Simulation summary

α-quartz GeO2 (P3221) by rigid-ion Morse (force field) -> unit-cell volume (Z = 3) 149.6 Å³
InAl2NAs2 (No. 8) by r2SCAN -> unit-cell volume 232.1 Å³, number of atoms in the cell 12
Se (No. 12) by PBE+D3 -> unit-cell volume (6 atoms) 135.3 Å³
HfAu2 (I4/mmm) by r²SCAN+rVV10 -> unit-cell volume 108.6 Å³, number of atoms in the cell 6, volume per atom 18.10 Å³
KPb2Cl5 (No. 14) by r²SCAN0 (remark: it relaxed far from the starting structure) -> unit-cell volume 886.4 Å³, number of atoms in the cell 32
Pb3S2Te (No. 139) by r²SCAN+rVV10 -> unit-cell volume (12 atoms) 348.9 Å³, volume per atom 29.08 Å³
Cs2ZnTiO4 (No. 82) by r2SCAN -> unit-cell volume 301.1 Å³, number of formula units Z 2, volume per atom 18.82 Å³
TlI-type AgCl by r2SCAN -> unit-cell volume 163.3 Å³, number of formula units Z 4, volume per atom 20.41 Å³